Calculated properties

1. Ti2O3(OH)2·2H2O [C2/m]: the Bethe-Salpeter equation (on r²SCAN's bands) lowest singlet exciton binding energy from the Bethe–Salpeter equation 1.336 eV, energy of the first bright exciton relative to the lowest singlet exciton 93 meV, E(first non-dark singlet) − E(S_1) 93 meV, total oscillator strength density of the lowest-lying bright exciton 1.63 per nm³, oscillator strength f of the lowest-energy bright exciton, maximized over light polarization 4.9 per nm³, singlet–triplet exchange splitting of the lowest exciton 248.4 meV
2. GaONCl4 [P1]: the Bethe-Salpeter equation (on r²SCAN's bands) lowest singlet exciton binding energy from the Bethe–Salpeter equation 1.340 eV, energy of the first bright exciton relative to the lowest singlet exciton 537 meV, total oscillator strength density of the lowest-lying bright exciton 0.16 per nm³, oscillator strength f of the lowest-energy bright exciton, maximized over light polarization 0.5 per nm³, exciton energy difference E(S_1) − E(T_1) 340.7 meV